At the r2SCAN meta-GGA level, MnHf3Se6 (#148) shows a unit-cell volume (hexagonal axes) of 687.9 Å³ and a number of formula units Z of 3.

At the MACE-MPA-0 (machine-learned potential) level, cubic ZnTe shows a unit cell volume of 238.9 Å³, a number of formula units Z of 4 and a volume per atom of 29.86 Å³.

At the DFT (PBE) level, CdHgTe2 (#160) shows a volume of the unit cell (hexagonal axes) of 438.8 Å³ and a number of atoms in the cell of 12.

According to r2SCAN meta-GGA, Mg2Pt (#70) has a conventional cell volume (48 atoms) of 897.1 Å³.